Calculated properties

LaCrOS2 (#62) by Boltzmann equation in r2SCAN (remark: without scattering by spins) -> ratio of the best direction's lattice thermal conductivity to the worst's at 300 K by the Boltzmann equation in r2SCAN 2.89, lattice thermal conductivity in its worst direction at 300 K by the Boltzmann equation in r2SCAN 4.11 W/(m K), mean lattice thermal conductivity in r2SCAN at 300 K 7 W/(m K)
Rb3Ti3O(PO4)3(P2O7) (#29) by BLYP -> volume 14.8 Å³/atom
NaLaAuAs (F-43m) by r2SCAN -> energy of formation -0.97 eV/atom
Ag6Al5 (#1) by r2SCAN -> unscreened plasma energy of free electrons 5.67 eV, least unscreened plasma energy over polarisations 5.04 eV, lowest plasmon 11.66 eV, plasmonic quality −ε1/ε2 at 633 nm 1.1, sunlight absorbed by an opaque piece 22 %, daylight through a 10 nm film 21 %
Sr2PtZnN (#11) by r2SCAN -> wavelength (dip in reflectance) 740 nm, reflectance (dip in reflectance) 33 %
Ti2RuGa2 (#127) by r2SCAN -> wavelength (dip in reflectance) 480 nm, reflectance (dip in reflectance) 55 %
Ca2Pt5Ga4 (#69) by r2SCAN -> field gradient Vzz (Ca) -1.10 ×10²¹ V/m², field gradient's asymmetry (Ca) 0.96, quadrupole coupling size (Ca) 1.09 MHz, highest NQR line (Ca) 0.210 MHz, field gradient Vzz (Ga) -9.71 ×10²¹ V/m², field gradient's asymmetry (Ga) 0.62
SrAgO2 (P4/mmm) by SevenNet-l3i5 (machine-learned potential) (remark: without LO-TO splitting) -> top optical phonon 529 cm-1